With revTPSS, we obtain for monoclinic ZrO2 (space group No. 14) a unit cell volume (12 atoms) of 141.6 Å³.

Calculations on B2NSb (space group No. 160) with AM05 yield a volume of the conventional unit cell (hexagonal axes) of 141.7 Å³, a number of atoms in the cell of 12 and a volume per atom of 11.81 Å³.

Calculations on Zr3GeO8 (space group No. 121) with DFT (r2SCAN) yield a volume of the conventional unit cell (24 atoms) of 264.0 Å³ and a volume per atom of 11.00 Å³.

With r2SCANh, we obtain for Mg18Zn18OSe17S18 (space group P3m1) a volume of the unit cell (Z = 1) of 1606 Å³ and a volume per atom of 22.31 Å³.

Calculations on L10 CrPt with DFT (r2SCAN) yield a volume of the conventional unit cell of 28.58 Å³ and a number of formula units Z of 1.

Calculations on Ti6AlSiC4 (space group No. 187) with DFT (PBE) yield a conventional cell volume (12 atoms) of 149.0 Å³ and a volume per atom of 12.42 Å³.

With PBE+D3(BJ), we obtain for GaS (space group No. 186) a unit cell volume of 347.4 Å³ and a number of formula units Z of 8.

With DFT (r2SCAN), we obtain for SrMg3Zn2 (space group No. 12) a unit-cell volume of 579.6 Å³, a number of atoms in the cell of 24 and a volume per atom of 24.15 Å³.